Pm-3m RbCaF3(100) on P41212 SiO2(001) by r2SCAN+rVV10 with HSE06 band edges -> valence band offset of RbCaF3 with respect to SiO2 -0.41 eV, conduction band offset of RbCaF3 with respect to SiO2 0.75 eV
rhombohedral AlF3(10-14) deposited on tetragonal ZnF2(110) by r2SCAN+rVV10 with HSE06 band edges -> valence band offset of AlF3 with respect to ZnF2 -1.61 eV, conduction band offset of AlF3 with respect to ZnF2 2.99 eV
tetragonal CdSnP2(101) deposited on tetragonal CdSiAs2(101) by r2SCAN+rVV10 with dielectric-dependent hybrid r2SCAN band edges (remark: not checked against measurements) -> valence band offset of CdSnP2 with respect to CdSiAs2 -0.16 eV, conduction band offset of CdSnP2 with respect to CdSiAs2 -0.41 eV
tetragonal K2MgH4(001) deposited on orthorhombic InGaN2(100) [wurtzite (11-20)] by r2SCAN+rVV10 with HSE06 band edges -> valence band offset of K2MgH4 with respect to InGaN2 -2.33 eV, conduction band offset of K2MgH4 with respect to InGaN2 0.68 eV
P3221 SiO2(10-10) on Pnma SrCO3(100), fit 2 by r2SCAN+rVV10 with HSE06 band edges -> valence band offset of SiO2 with respect to SrCO3 -1.68 eV, conduction band offset of SiO2 with respect to SrCO3 -0.217 eV
tetragonal BaHI(001) deposited on tetragonal LaOF(001) by r2SCAN+rVV10 with HSE06 band edges -> valence band offset of BaHI with respect to LaOF 1.57 eV, conduction band offset of BaHI with respect to LaOF -1.33 eV
cubic InP(110) deposited on rhombohedral MgTiO3(10-14) by r2SCAN+rVV10 with HSE06 band edges -> valence band offset of InP with respect to MgTiO3 3.12 eV, conduction band offset of InP with respect to MgTiO3 -0.77 eV
Pnma LaYO3(001) on P63/mmc LaSeF(10-10) by r2SCAN+rVV10 with HSE06 band edges -> valence band offset of LaYO3 with respect to LaSeF -0.953 eV, conduction band offset of LaYO3 with respect to LaSeF 2.96 eV
I41/a SrMoO4(112) on I-42d SiO2(110) by r2SCAN+rVV10 with HSE06 band edges -> valence band offset of SrMoO4 with respect to SiO2 0.71 eV, conduction band offset of SrMoO4 with respect to SiO2 -1.94 eV
R-3 CaSnO3(01-12) on I-42d CuGaSe2(101) by r2SCAN+rVV10 with HSE06 band edges -> valence band offset of CaSnO3 with respect to CuGaSe2 -3.01 eV, conduction band offset of CaSnO3 with respect to CuGaSe2 0.428 eV
Pnnm RuAs2(010) on I-42d ZnGeP2(101) by r2SCAN+rVV10 with HSE06 band edges -> valence band offset of RuAs2 with respect to ZnGeP2 -0.23 eV, conduction band offset of RuAs2 with respect to ZnGeP2 -1.10 eV
P42/mnm FeF2(101) on P42/mnm MgF2(101) by r2SCAN+rVV10 with HSE06 band edges -> valence band offset of FeF2 with respect to MgF2 4.63 eV, conduction band offset of FeF2 with respect to MgF2 -1.29 eV
α-Bi2Ti4O11(100) deposited on rhombohedral Bi2Te2S(0001) by r2SCAN+rVV10 with HSE06 band edges -> valence band offset of Bi2Ti4O11 with respect to Bi2Te2S -1.44 eV
cubic CsAu(110) deposited on cubic Ge(100), fit 2 by r2SCAN+rVV10 with HSE06 band edges -> valence band offset of CsAu with respect to Ge -1.12 eV, conduction band offset of CsAu with respect to Ge -0.716 eV
orthorhombic CaZrO3(100) deposited on cubic PbTiO3(110), fit 2 by r2SCAN+rVV10 with HSE06 band edges -> valence band offset of CaZrO3 with respect to PbTiO3 -1.18 eV, conduction band offset of CaZrO3 with respect to PbTiO3 1.75 eV
cubic PbS(110) deposited on rhombohedral RbErS2(10-14) by r2SCAN+rVV10 with HSE06 band edges (remark: 4f levels left out) -> valence band offset of PbS with respect to RbErS2 1.06 eV, conduction band offset of PbS with respect to RbErS2 -1.66 eV